Simulation summary

Crystal	Symmetry	Functional	Result
Bi2Pd2Sr	C2/m	r²SCAN+rVV10	quadrupole coupling size (Pd) 52.8 MHz; highest NQR line (Pd) 15.5 MHz; field gradient Vzz (Bi) 46.8 ×10²¹ V/m²; field gradient's asymmetry (Bi) 0.16; quadrupole coupling size (Bi) 478 MHz; highest NQR line (Bi) 79.5 MHz
Au6CaSb2	C2/m	r2SCAN	quadrupole coupling size (Sb) 121 MHz; highest NQR line (Sb) 33.0 MHz
CsRbTcO4	P21/m	r2SCAN	quadrupole coupling size (Rb) 14.5 MHz; highest NQR line (Rb) 7.35 MHz; field gradient Vzz (Tc) 13.1 ×10²¹ V/m²; field gradient's asymmetry (Tc) 0.13; quadrupole coupling size (Tc) 40.7 MHz; highest NQR line (Tc) 6.78 MHz
VSbSe3	Pnma	r²SCAN+rVV10	quadrupole coupling size (Sb) 291 MHz; highest NQR line (Sb) 86.3 MHz